Computed values

MgSnO3 (space group Cmcm) | EV93 | electron band mass: 0.27 mₑ
IrSi$_{4}$O$_{10}$ (space group P4/ncc) | vdW-DF2 (remark: doubtful) | electron band mass: 5.52 mₑ
tetragonal Ba2HFI2 (space group P-4m2) | PBEsol | electron band mass: 0.49 mₑ
ordered InI$_{0.75}$Cl$_{0.25}$ (space group Cmmm) | r²SCAN+rVV10 | electron band mass: 0.30 mₑ